DFT results

compound; symmetry; theory; result
cubic BiCs2Se3Tl; P213, cubic; r2SCAN+rVV10; "cell volume V 1031 Å³; number of atoms in the cell 28"
NiAs-type PtSb; -; PBE; cell volume V (Z = 2) 85.92 Å³